## BaRh2Ge4S6 (Pbca, No. 61)
r²SCAN results
cell volume (Z = 4): 1042 Å³
volume per atom: 20.03 Å³

## Na2Si2O3Se2 (C2, No. 5)
r²SCAN results
cell volume: 371.2 Å³
number of atoms in the cell: 18
volume per atom: 20.62 Å³

## MgP2O6 (C2/m, No. 12)
HISS+SOC results
cell volume (Z = 2): 202.2 Å³
volume per atom: 11.24 Å³

## VOs2Be (Fm-3m, No. 225)
r²SCAN results
cell volume: 198.4 Å³
number of atoms in the cell: 16
volume per atom: 12.40 Å³

## AgNi2Sn (P4/mmm, No. 123)
r²SCAN+rVV10 results
cell volume: 56.83 Å³
number of formula units Z: 1
volume per atom: 14.21 Å³

## In3PAsSb (P3m1, No. 156)
PET-MAD-S 1.6 (machine-learned potential) results
cell volume (12 atoms): 353.8 Å³

## Ti2Ni5Pd (I4/mmm, No. 139)
r²SCAN results
cell volume: 192.7 Å³
number of formula units Z: 2

## TiV2Co20Si6 (Fm-3m)
GGA-PBE results
cell volume (Z = 4): 1339 Å³
volume per atom: 11.54 Å³

## Ga2Al (P4/mmm, No. 123)
r²SCAN+D3(BJ) results
cell volume: 52.07 Å³
number of atoms in the cell: 3

## ScNbMo2 (P2/m, No. 10)
GGA-PBEsol results
cell volume: 67.26 Å³
number of atoms in the cell: 4
volume per atom: 16.81 Å³

## rock salt TiC
DFT-LDA results
cell volume (8 atoms): 77.46 Å³

## Pd4GeSi (C2/m, No. 12)
GGA-PBE results
cell volume (12 atoms): 197.6 Å³
volume per atom: 16.47 Å³